First-principles data

## HfMgO3 (space group No. 161), holes
r2SCAN with spin–orbit coupling results
Seebeck coefficient at 900 K and a carrier concentration of 1e+18 cm⁻³: 896 uV/K
Seebeck coefficient at 900 K and a carrier concentration of 1e+19 cm⁻³: 698 uV/K
Seebeck coefficient at 900 K and a carrier concentration of 1e+20 cm⁻³: 500 uV/K
Seebeck coefficient at 900 K and a carrier concentration of 1e+21 cm⁻³: 303 uV/K